Computed values

- CrNi9Al2 in P4/mmm: r2SCAN magnetic moment 0.25 μB per formula unit
- MnBaS<sub>2</sub> in Cmcm, No. 63: r2SCAN+rVV10 total spin moment 0.00 μB per formula unit